DFT results

cubic HfO2(110) covered by NiWO4(120) by r2SCAN+rVV10 with HSE06 band edges → hole barrier from NiWO4 into HfO2 -0.04 eV, electron barrier from HfO2 into NiWO4 -1.59 eV
AlAs(110) covered by Mg3Sb2(0001) by r2SCAN+rVV10 with HSE06 band edges → hole barrier from Mg3Sb2 into AlAs 0.63 eV, electron barrier from AlAs into Mg3Sb2 -0.83 eV
R-3m BaGeF6(01-12) on P3121 Se(10-10) by r2SCAN+rVV10 with HSE06 band edges → hole barrier from BaGeF6 into Se -5.00 eV, electron barrier from Se into BaGeF6 1.98 eV
Sc2S3(001) covered by rhombohedral GeTe(11-20) by r2SCAN+rVV10 with HSE06 band edges → hole barrier from GeTe into Sc2S3 1.40 eV
ZrSiO4(110) covered by LaOCl(001) by r2SCAN+rVV10 with HSE06 band edges → hole barrier from LaOCl into ZrSiO4 0.78 eV, electron barrier from ZrSiO4 into LaOCl -0.11 eV
SrCO3(101) covered by rhombohedral LaAlO3(01-12) by r2SCAN+rVV10 with HSE06 band edges → hole barrier from LaAlO3 into SrCO3 1.46 eV, electron barrier from SrCO3 into LaAlO3 0.30 eV
Li2S(110) covered by PbSe(100) by r2SCAN+rVV10 with HSE06 band edges → hole barrier from PbSe into Li2S 1.69 eV, electron barrier from Li2S into PbSe -2.32 eV
AlGaAs2(100) [zincblende (110)] covered by KMgF3(100), coincidence cell 4 by r2SCAN+rVV10 with HSE06 band edges → hole barrier from KMgF3 into AlGaAs2 -4.98 eV, electron barrier from AlGaAs2 into KMgF3 3.07 eV